Computed values

MACE-MPA-0 (machine-learned potential) run on alpha-PbO2 in Pbcn, (010) surface, 5.9 Å film finished: surface energy = 0.82 J/m²
optB88-vdW run on ordered TaSi₁.₅Ge₀.₅C₂ in I4̄m2, tetragonal, -4.5% biaxial strain in the (110) plane, other dimensions held finished: density of states within about 0.2 eV of the Fermi level = 0.535 states/eV per atom
r2SCAN run on Zr₂Au₂In in P4/mbm, tetragonal finished: energy of formation = -0.57 eV per atom
PBEsol run on KBaSb in P-62m finished: hole mass (harmonic mean over directions) = 0.222 m_e, shear modulus (Hill average) = 13.63 GPa, Young's modulus (Hill average) = 34.42 GPa, elastic constant C11 = 40.17 GPa, elastic constant C12 = 16.15 GPa